Simulation summary

orthorhombic Y2CuTe (Cmcm, no. 63)
functional: DFT-PBEsol
θD^el: 264.4 K

LiGe2N3 (Cmc21)
functional: DFT-r2SCAN
compression modulus: 136 GPa

tetragonal Mg2HgCdSe4 (I-42m, no. 121), Cr at the Mg position, at the defect's most favorable μ limit
functional: r2SCAN+rVV10 with HSE06 band edges
E_f(q = +3, EF = E_VBM): 0.45 eV
E_f(q = +2, EF = E_VBM): -0.06 eV
E_f(q = +1, EF = E_VBM): 0.24 eV
E_f(q = 0, EF = E_VBM): 1.22 eV
E_f(q = -1, EF = E_VBM): 3.42 eV

tetragonal Ti3Ni4Ga (P4/mmm, no. 123)
functional: DFT-r2SCAN
colour parameter L*: 74
redness (a*): -2
colour coordinate b*: -4
CIELAB chroma C*: 4